Formula & Symmetry & Theory & Estimated Ce³⁺ Stokes shift [eV] & Estimated FWHM of each of the two Ce³⁺ emission bands at 300 K [meV] \\
\hline
cesium strontium bromide & Pnma, no. 62 & an estimate of Ce³⁺'s light (r2SCAN+U ΔSCF and a learned potential's force constants) & 0.12 & 130 \\
strontium calcium lutetium oxide SrCa3Lu8O16 & Pm, no. 6 & an estimate of Ce³⁺'s light (r2SCAN+U ΔSCF and a learned potential's force constants) & 0.37 & 242 \\